{"formula": "SnMoSe2Te2", "sg": "P-6m2", "xc": "optB88-vdW", "unit cell volume [Å³]": 160.3, "number of atoms in the cell": 6}
{"formula": "Fe6PtPd5", "sg": "P4/mmm", "xc": "EAM (force field)", "unit cell volume [Å³]": 159.1, "number of atoms in the cell": 12, "volume per atom [Å³]": 13.26}
{"formula": "Sc2MgGa9", "sg": "P4/mmm", "xc": "r2SCAN", "unit-cell volume [Å³]": 205.7, "number of formula units Z": 1}
{"formula": "Pt5Ni3", "sg": "R-3m", "xc": "r2SCAN", "unit cell volume (hexagonal axes) [Å³]": 334.9, "number of atoms in the cell": 24}
{"formula": "Fe (elemental iron)", "sg": "Fm-3m", "xc": "rev-vdW-DF2", "remark": "doubtful", "unit-cell volume (4 atoms) [Å³]": 40.14, "volume per atom [Å³]": 10.03}
{"formula": "PbSnSeTe", "sg": "R3m", "xc": "PBE", "unit cell volume (hexagonal axes) [Å³]": 375.1, "number of formula units Z": 3}
{"formula": "CsKPtP2", "sg": "Pc", "xc": "r2SCAN", "cell volume [Å³]": 370.7, "number of atoms in the cell": 10}
{"formula": "BaMgSn2O6", "sg": "P4/mmm", "xc": "MACE-MPA-0 (machine-learned potential)", "volume of the conventional unit cell (10 atoms) [Å³]": 137.5}
{"formula": "CoFe", "sg": "Cmmm", "xc": "MEAM (force field)", "unit cell volume [Å³]": 45.66, "number of formula units Z": 2, "volume per atom [Å³]": 11.42}
{"formula": "Na2Mg2PAs", "sg": "P4mm", "xc": "r2SCAN", "cell volume V [Å³]": 131.6, "number of formula units Z": 1}
{"formula": "CaMgRh2O2", "sg": "Fmmm", "xc": "HSE06", "volume of the conventional unit cell (Z = 8) [Å³]": 685.3, "volume per atom [Å³]": 14.28}
{"formula": "CaF2-type nickel disilicide", "xc": "PBE", "unit-cell volume (12 atoms) [Å³]": 161.3}
{"formula": "Sn2Ge2SeTe3", "sg": "I4/mmm", "xc": "PBEsol", "unit-cell volume (16 atoms) [Å³]": 438.3}
{"formula": "CuAg3Si2Se6", "sg": "P1", "xc": "r2SCAN", "unit cell volume [Å³]": 283.9, "number of formula units Z": 1, "volume per atom [Å³]": 23.66}
{"formula": "Mo3Co3Ge2Si", "sg": "P-6", "xc": "LDA", "cell volume V [Å³]": 114.0, "number of atoms in the cell": 9, "volume per atom [Å³]": 12.66}
{"formula": "LaP2O2N3", "sg": "P21/c", "xc": "r2SCAN", "cell volume V (Z = 4) [Å³]": 401.3}